Computed values

La2YThN4 (P2/c, #13) | r2SCAN meta-GGA | total spin moment 0.00 μB/formula unit
Fe3Ag3O4 (R-3m) | DFT-LDA (remark: not the ground state) | total spin moment 10.93 μB/formula unit
Co2CuAl2 (I4/mmm, #139) | revPBE (remark: another spin order may be lower) | total spin moment 2.43 μB/formula unit
VS2 (Pa-3) | r2SCAN meta-GGA (remark: another spin order may be lower) | total spin moment 3.0 μB/formula unit
CrNiC (Pmm2) | r2SCAN meta-GGA | total spin moment 0.5 μB/formula unit
MgBr2 (I-42d) | r²SCAN+rVV10 | total spin moment 0.00 μB/formula unit
Li2CrMn2O7 (P-1, #2) | PBE+U (remark: another spin order may be lower) | total spin moment 8.00 μB/formula unit
Na3Y2MnS6 (C2/m, #12) | r2SCAN meta-GGA | total spin moment 4.00 μB/formula unit
PbCuOSe (I4/mmm, #139) | r2SCAN meta-GGA | total spin moment 0.00 μB/formula unit
Co3Al2Si (P4/mmm, #123) | r2SCAN meta-GGA | total spin moment 1.4 μB/formula unit
Tl5PaTe4 (C2/m, #12) | r²SCAN+rVV10 | total spin moment 0.00 μB/formula unit
tricobalt tetrasulfide (Fd-3m, #227) | BLYP (remark: in its own antiferromagnetic order) | total spin moment 0.00 μB/formula unit
NaY2F7 (Cmc21) | DFT (PBE) | total spin moment 0.00 μB/formula unit
lithium metaborate (Cmc21, #36) | r²SCANh | total spin moment 0.00 μB/formula unit
Mg3CdS4 (Pm-3m, #221) | r2SCAN meta-GGA | total spin moment 0.00 μB/formula unit
YCrO4 (I41/amd) | PBE+U | total spin moment 1.00 μB/formula unit